Computed values

At the r2SCAN+rVV10 level, the barium phosphide Ba₅P₈ (C2/m) shows an occupation n_5p per Ba atom of 6.0, an occupied Ba 5p band centre relative to the VBM of -12.88 eV, an occupation n_3p per P atom of 4.1 and an occupied P 3p band centre relative to the VBM of -2.15 eV. At the r²SCAN level, Y3RhPt2Ga2Sn (Amm2) shows an unscreened Drude ħω_p of 3.77 eV, a smallest principal Drude plasma energy ħω_p of 3.01 eV, a lowest plasmon energy of 14.67 eV, an α_s (opaque sample) of 48 %, a VLT (10 nm film) of 25 % and an energy width ΔE of the hyperbolic window of 0.00 eV.